GeSi4C5 (No. 160)
functional: PET-OMat-S (machine-learned potential)
unit-cell volume (hexagonal axes): 324.1 Å³
number of formula units Z: 3
volume per atom: 10.80 Å³

ReMo3S8 (No. 25)
functional: GFN1-xTB (tight binding)
remark: doubtful: it relaxed to a cell whose proportions differ from the given one's by over 8%
unit-cell volume: 212.8 Å³
number of formula units Z: 1

BiTl2Ba5 (No. 140)
functional: r²SCAN+rVV10
unit-cell volume: 1367 Å³
number of formula units Z: 4

IrCo3 (Pm-3m)
functional: DFT-r2SCAN
remark: doubtful
unit-cell volume (4 atoms): 48.27 Å³
volume per atom: 12.07 Å³

Fe4GeSi3 (No. 146)
functional: MACE-MPA-0 (machine-learned potential)
unit-cell volume (hexagonal axes, 24 atoms): 269.5 Å³
volume per atom: 11.23 Å³

Ca2C3H3IBr3 (No. 147)
functional: DFT-r2SCAN
unit-cell volume (Z = 2): 526.8 Å³
volume per atom: 21.95 Å³

Zn4AgPt3La2 (No. 115)
functional: DFT-r2SCAN
unit-cell volume: 195.7 Å³
number of formula units Z: 1

AgCs5SeS2 (No. 8)
functional: DFT-PBE
unit-cell volume (Z = 2): 798.2 Å³